Lu4Hf3O12 (P-1)
functional: r2SCAN
strongest IR peak position: 353 cm⁻¹
integrated intensity of the strongest infrared absorption band: 3015 km/mol
total IR intensity: 16916 km/mol
highest polar LO phonon frequency: 716 cm⁻¹